Computed values

We ran a learned potential, harmonic, on a structure that the potential relaxed and DFT didn't on orthorhombic Cd2ZnSe3 in Cmc21 and found that its upper edge divided by lower edge of the lowest-frequency gap in the phonon spectrum computed with a machine-learning force field (1 without a gap) is 1.08, its vibrational zero-point energy calculated with a machine learning force field is 25.7 meV/atom and its vibrational contribution to the entropy at T = 298 K (ML potential) is 239.4 J/(mol K). When monoclinic K2Na2SrFe3P4O16 in P21/c is calculated with a learned potential, harmonic, on a structure that the potential relaxed and DFT didn't, the upper edge divided by lower edge of the lowest-frequency gap in the phonon spectrum computed with a machine-learning force field (1 without a gap) is 1.18, the vibrational zero-point energy calculated with a machine learning force field is 79.4 meV/atom and the vibrational contribution to the entropy at T = 298 K (ML potential) is 557 J/(mol K). We ran PET-OMat, harmonic, on a structure that the potential relaxed and DFT didn't on trigonal Ru2WO6 in P321 and found that its upper edge divided by lower edge of the lowest-frequency gap in the phonon spectrum computed with a machine-learning force field (1 without a gap) is 1.06, its vibrational zero-point energy calculated with a machine learning force field is 71.9 meV/atom and its vibrational contribution to the entropy at T = 298 K (ML potential) is 154.8 J/(mol K). When tetragonal YAuF6 in P4/mnc is calculated with PET-MAD, harmonic, on a structure that the potential relaxed and DFT didn't, the upper edge divided by lower edge of the lowest-frequency gap in the phonon spectrum computed with a machine-learning force field (1 without a gap) is 1.21, the vibrational zero-point energy calculated with a machine learning force field is 48.8 meV/atom and the vibrational contribution to the entropy at T = 298 K (ML potential) is 215.2 J/(mol K). When orthorhombic ScGa2N3 in Imm2 is calculated with PET-MAD, harmonic, on a structure that the potential relaxed and DFT didn't, the upper edge divided by lower edge of the lowest-frequency gap in the phonon spectrum computed with a machine-learning force field (1 without a gap) is 1, the vibrational zero-point energy calculated with a machine learning force field is 74.3 meV/atom and the vibrational contribution to the entropy at T = 298 K (ML potential) is 97.8 J/(mol K). We ran PET-MAD, harmonic, on a structure that the potential relaxed and DFT didn't on hexagonal Zn3BN3 in P63/m and found that its upper edge divided by lower edge of the lowest-frequency gap in the phonon spectrum computed with a machine-learning force field (1 without a gap) is 1.49, its vibrational zero-point energy calculated with a machine learning force field is 83.3 meV/atom and its vibrational contribution to the entropy at T = 298 K (ML potential) is 131.6 J/(mol K). When hexagonal Ni2NbSi in P63/mmc is calculated with PET-MAD, harmonic, on a structure that the potential relaxed and DFT didn't, the upper edge divided by lower edge of the lowest-frequency gap in the phonon spectrum computed with a machine-learning force field (1 without a gap) is 1.4, the vibrational zero-point energy calculated with a machine learning force field is 39.8 meV/atom and the vibrational contribution to the entropy at T = 298 K (ML potential) is 110.0 J/(mol K). We ran a learned potential, harmonic, on a structure that the potential relaxed and DFT didn't on Ca2Rh3In in R-3m and found that its upper edge divided by lower edge of the lowest-frequency gap in the phonon spectrum computed with a machine-learning force field (1 without a gap) is 1, its vibrational zero-point energy calculated with a machine learning force field is 26.7 meV/atom and its vibrational contribution to the entropy at T = 298 K (ML potential) is 220.8 J/(mol K). When FeZrF7 in Fddd is calculated with PET-OMat, harmonic, on a structure that the potential relaxed and DFT didn't, the upper edge divided by lower edge of the lowest-frequency gap in the phonon spectrum computed with a machine-learning force field (1 without a gap) is 1, the vibrational zero-point energy calculated with a machine learning force field is 52.5 meV/atom and the vibrational contribution to the entropy at T = 298 K (ML potential) is 208.8 J/(mol K). We ran a learned potential, harmonic, on a structure that the potential relaxed and DFT didn't on Hf2B2O7 in Pnma and found that its upper edge divided by lower edge of the lowest-frequency gap in the phonon spectrum computed with a machine-learning force field (1 without a gap) is 1.05, its vibrational zero-point energy calculated with a machine learning force field is 98.7 meV/atom and its vibrational contribution to the entropy at T = 298 K (ML potential) is 147 J/(mol K). We ran a learned potential, harmonic, on a structure that the potential relaxed and DFT didn't on monoclinic RbKFe2Si2O8 in P21 and found that its upper edge divided by lower edge of the lowest-frequency gap in the phonon spectrum computed with a machine-learning force field (1 without a gap) is 1.05, its vibrational zero-point energy calculated with a machine learning force field is 76.1 meV/atom and its vibrational contribution to the entropy at T = 298 K (ML potential) is 295 J/(mol K). We ran PET-MAD, harmonic, on a structure that the potential relaxed and DFT didn't on orthorhombic TiSi2N4 in Pnma and found that its upper edge divided by lower edge of the lowest-frequency gap in the phonon spectrum computed with a machine-learning force field (1 without a gap) is 1.12, its vibrational zero-point energy calculated with a machine learning force field is 100.0 meV/atom and its vibrational contribution to the entropy at T = 298 K (ML potential) is 81.2 J/(mol K). When cubic Na3B7O12 in F-43c is calculated with a learned potential, harmonic, on a structure that the potential relaxed and DFT didn't, the upper edge divided by lower edge of the lowest-frequency gap in the phonon spectrum computed with a machine-learning force field (1 without a gap) is 1.04, the vibrational zero-point energy calculated with a machine learning force field is 118.4 meV/atom and the vibrational contribution to the entropy at T = 298 K (ML potential) is 275 J/(mol K). When triclinic In2TiSe5 in P-1 is calculated with a learned potential, harmonic, on a structure that the potential relaxed and DFT didn't, the upper edge divided by lower edge of the lowest-frequency gap in the phonon spectrum computed with a machine-learning force field (1 without a gap) is 1, the vibrational zero-point energy calculated with a machine learning force field is 26.0 meV/atom and the vibrational contribution to the entropy at T = 298 K (ML potential) is 316.0 J/(mol K). We ran a learned potential, harmonic, on a structure that the potential relaxed and DFT didn't on monoclinic CaMgAl4C4 in P2/m (element: Mg) and found that its upper edge divided by lower edge of the lowest-frequency gap in the phonon spectrum computed with a machine-learning force field (1 without a gap) is 1, its vibrational zero-point energy calculated with a machine learning force field is 78.5 meV/atom, its vibrational contribution to the entropy at T = 298 K (ML potential) is 143 J/(mol K), its centroid of the Mg partial VDOS from a machine-learned force field (MLFF) is 213 1/cm and its single-axis rms vibrational amplitude of magnesium at 298 K with a machine learning interatomic potential is 0.097 Å. When PdSn4 in Ccce is calculated with a learned potential, harmonic, on a structure that the potential relaxed and DFT didn't, the upper edge divided by lower edge of the lowest-frequency gap in the phonon spectrum computed with a machine-learning force field (1 without a gap) is 1, the vibrational zero-point energy calculated with a machine learning force field is 19.4 meV/atom and the vibrational contribution to the entropy at T = 298 K (ML potential) is 222.0 J/(mol K). We ran a learned potential, harmonic, on a structure that the potential relaxed and DFT didn't on WC-type MoN in P-6m2 and found that its upper edge divided by lower edge of the lowest-frequency gap in the phonon spectrum computed with a machine-learning force field (1 without a gap) is 1, its vibrational zero-point energy calculated with a machine learning force field is 63.2 meV/atom and its vibrational contribution to the entropy at T = 298 K (ML potential) is 36.6 J/(mol K). We ran PET-OMat, harmonic, on a structure that the potential relaxed and DFT didn't on tetragonal LaMgNiN2 in P4/nmm and found that its upper edge divided by lower edge of the lowest-frequency gap in the phonon spectrum computed with a machine-learning force field (1 without a gap) is 1.02, its vibrational zero-point energy calculated with a machine learning force field is 54.3 meV/atom and its vibrational contribution to the entropy at T = 298 K (ML potential) is 130.5 J/(mol K). When orthorhombic Ga3Se4 in Pnnm is calculated with PET-MAD, harmonic, on a structure that the potential relaxed and DFT didn't, the upper edge divided by lower edge of the lowest-frequency gap in the phonon spectrum computed with a machine-learning force field (1 without a gap) is 1.18, the vibrational zero-point energy calculated with a machine learning force field is 29.1 meV/atom and the vibrational contribution to the entropy at T = 298 K (ML potential) is 259.7 J/(mol K). When monoclinic CuPtSe2 in P21/m is calculated with PET-MAD, harmonic, on a structure that the potential relaxed and DFT didn't, the upper edge divided by lower edge of the lowest-frequency gap in the phonon spectrum computed with a machine-learning force field (1 without a gap) is 1, the vibrational zero-point energy calculated with a machine learning force field is 29.0 meV/atom and the vibrational contribution to the entropy at T = 298 K (ML potential) is 140.4 J/(mol K). We ran a learned potential, harmonic, on a structure that the potential relaxed and DFT didn't on BiMgAlS4 in P4/nnc and found that its upper edge divided by lower edge of the lowest-frequency gap in the phonon spectrum computed with a machine-learning force field (1 without a gap) is 1.06, its vibrational zero-point energy calculated with a machine learning force field is 42.4 meV/atom and its vibrational contribution to the entropy at T = 298 K (ML potential) is 205.1 J/(mol K). When triclinic Ag4RuO5 in P-1 is calculated with PET-OMat, harmonic, on a structure that the potential relaxed and DFT didn't, the upper edge divided by lower edge of the lowest-frequency gap in the phonon spectrum computed with a machine-learning force field (1 without a gap) is 1.02, the vibrational zero-point energy calculated with a machine learning force field is 46.1 meV/atom and the vibrational contribution to the entropy at T = 298 K (ML potential) is 304 J/(mol K). When monoclinic In4Se3S2 in C2/m (element: In) is calculated with a learned potential, harmonic, on a structure that the potential relaxed and DFT didn't, the upper edge divided by lower edge of the lowest-frequency gap in the phonon spectrum computed with a machine-learning force field (1 without a gap) is 1.16, the vibrational zero-point energy calculated with a machine learning force field is 24.7 meV/atom, the vibrational contribution to the entropy at T = 298 K (ML potential) is 356.4 J/(mol K), the centroid of the In partial VDOS from a machine-learned force field (MLFF) is 102 1/cm and the single-axis rms vibrational amplitude of indium at 298 K with a machine learning interatomic potential is 0.108 Å. When PdGa2O5 in C2/m is calculated with PET-MAD, harmonic, on a structure that the potential relaxed and DFT didn't, the upper edge divided by lower edge of the lowest-frequency gap in the phonon spectrum computed with a machine-learning force field (1 without a gap) is 1.01, the vibrational zero-point energy calculated with a machine learning force field is 72.3 meV/atom and the vibrational contribution to the entropy at T = 298 K (ML potential) is 138.4 J/(mol K).